| formula | space group | method | shear modulus [GPa] | Young's modulus [GPa] |
|---|---|---|---|---|
| SrRuGe3 | I4mm | r²SCAN | 24 | 67 |